Zr₆BBi₂ [P6̄2m, No. 189] / r2SCAN meta-GGA / second-order elastic constant C11: 200 GPa / second-order elastic constant C12: 80.1 GPa / second-order elastic constant C13: 77.3 GPa / second-order elastic constant C33: 165 GPa / second-order elastic constant C44: 78.8 GPa